First-principles data

| Formula | Space group | Method | Result |
|---|---|---|---|
| SrHgSn | P63mc | r2SCAN | electronic DOS at the Fermi energy 0.080 per eV per atom |
| orthorhombic Cs1 Cu1 Nd1 Te3 | No. 63 | r2SCAN | ΔEf -1.11 eV per atom |
| orthorhombic Sr2CuO3 (distrontium copper trioxide) | No. 71 | r2SCAN | average phonon frequency of the Sr atoms 151 cm⁻¹; average phonon frequency of the Cu atoms 221 cm⁻¹; average phonon frequency of the O atoms 354 cm⁻¹ |
| monoclinic Ag1 Pd1 Se4 | No. 13 | HSE06 | theoretical bandgap energy 0.00 eV |